Calculated properties

When FeGa2SeS3 (P1) is calculated with DFT (r2SCAN), the elastic constant (C11) is 64.4 GPa, the elastic constant (C12) is 33.3 GPa, the elastic constant (C13) is 38.4 GPa, the elastic constant (C22) is 69.6 GPa, the elastic constant (C23) is 36.5 GPa and the elastic constant (C33) is 68.3 GPa.

When triclinic C22H26Br2N2O2 (P-1, no. 2) is calculated with r2SCAN+rVV10, the elastic constant (C11) is 20.0 GPa, the elastic constant (C12) is 7.2 GPa, the elastic constant (C13) is 3.2 GPa, the elastic constant (C22) is 15.8 GPa, the elastic constant (C23) is 11.9 GPa and the elastic constant (C33) is 52.1 GPa.

When triclinic CaTi11O20 (P-1, no. 2) is calculated with r2SCAN+U, the elastic constant (C45) is 0.0 GPa, the elastic constant (C46) is 3.8 GPa and the elastic constant (C56) is 5.0 GPa.

When monoclinic BaPt3P2 (C2/m, no. 12) is calculated with DFT (r2SCAN), the elastic constant (C46) is -27.3 GPa.

We ran DFT (r2SCAN) on monoclinic Li3Ca2PaS6 (C2/m, no. 12) and found that its elastic constant (C44) is 15.6 GPa, its elastic constant (C55) is 18.7 GPa, its elastic constant (C66) is 29.2 GPa, its elastic constant (C15) is 3.3 GPa, its elastic constant (C25) is -8.3 GPa and its elastic constant (C35) is -3.2 GPa.

We ran DFT (r2SCAN) on triclinic Ag3SbF12 (P-1, no. 2) and found that its elastic constant (C45) is 1.5 GPa, its elastic constant (C46) is -2.5 GPa and its elastic constant (C56) is -0.7 GPa.

When rhombohedral AgSnTeSe (R-3m, no. 166) is calculated with r2SCAN+rVV10, the elastic constant (C11) is 69.5 GPa, the elastic constant (C12) is 39.3 GPa, the elastic constant (C13) is 22.1 GPa, the elastic constant (C33) is 53.9 GPa, the elastic constant (C44) is 13.2 GPa and the elastic constant (C14) is -1.9 GPa.

When trigonal Ti3VC2P2 (P3m1, no. 156) is calculated with DFT (r2SCAN), the elastic constant (C11) is 334 GPa, the elastic constant (C12) is 115 GPa, the elastic constant (C13) is 137 GPa, the elastic constant (C33) is 404 GPa, the elastic constant (C44) is 193 GPa and the elastic constant (C14) is 1.2 GPa.

We ran DFT (r2SCAN) on orthorhombic VFeCoIr (Pmmm, no. 47) and found that its elastic constant (C44) is 162 GPa, its elastic constant (C55) is 164 GPa and its elastic constant (C66) is 152 GPa.

We ran DFT (r2SCAN) on orthorhombic V12Rh3Ga (Pmmm, no. 47) and found that its elastic constant (C44) is 90.0 GPa, its elastic constant (C55) is 90.4 GPa and its elastic constant (C66) is 86.3 GPa.

We ran DFT (r2SCAN) on monoclinic Ba3Ga2 (C2/c, no. 15) and found that its elastic constant (C46) is 1.2 GPa.

We ran DFT (r2SCAN) on Sc5Ir4Pt (P4/mmm) and found that its elastic constant (C11) is 276 GPa, its elastic constant (C12) is 97.1 GPa, its elastic constant (C13) is 144 GPa, its elastic constant (C33) is 236 GPa, its elastic constant (C44) is 81.3 GPa and its elastic constant (C66) is 74.7 GPa.